Computed values

| crystal | space group | method | width of the hyperbolic region [eV] | avg. Im ε_inter for λ from 800 to 2500 nm |
|---|---|---|---|---|
| NiPdGaAl | P4mm | DFT (r2SCAN) | 0.00 | 7.3 |
| Ba₂NiPdIn₄ | Amm2 | DFT (r2SCAN) | 0.00 | 33 |
| LaMgRu | C2/m | DFT (r2SCAN) | 0.00 | 34 |
| Sr4Mg3Zn2 | C2/m | DFT (r2SCAN) | 0.00 | 39 |